DFT results

AM05 run on Mo3Co3Pt2 (Pmm2) (remark: another spin order may be lower) finished: magnetic moment per formula unit = 4.49 μB
r²SCAN+rVV10 run on Tl2MgCl4 (I4/mmm) finished: magnetic moment per formula unit = 0.00 μB
r²SCAN run on TlVO3 (P-1) finished: magnetic moment per formula unit = 0.00 μB
r²SCAN run on CaLa2Ag4Zn2Al5 (Immm) finished: magnetic moment per formula unit = 0.00 μB
r²SCAN+rVV10 run on TlBO2 (P41) finished: magnetic moment per formula unit = 0.00 μB
r²SCAN run on Ni2InSi2 (I4/mmm) finished: magnetic moment per formula unit = 0.00 μB
HSE06+D3 run on BaBiO2I (Pnma) finished: magnetic moment per formula unit = 0.00 μB
PBEsol run on RbZn2Sb2 (I4/mmm) finished: magnetic moment per formula unit = 0.00 μB